Simulation summary

hungchaoite (MgB₄O₅(OH)₄·7H₂O) | r2SCAN+rVV10 | m_e* at 19° from [11̄1] 0.56 m_e | m_e* at 12° from [111] 0.58 m_e | conduction-band effective mass at 27° from the a axis 0.61 m_e